PBEsol, quasi-harmonic to first order, at constant pressure, with the electrons' part, if any gives FeCoSi2 (space group P21) an isobaric heat capacity Cp at 300 K (PBEsol) of 86.8 J/(mol K). PBEsol, quasi-harmonic to first order, at constant pressure, with the electrons' part, if any gives 9R-Si (space group R-3m) an isobaric heat capacity Cp at 300 K (PBEsol) of 20.1 J/(mol K). Experiment gives Si (Fd-3m) a heat capacity of 19.9 J/(mol K) (300 K, crystalline).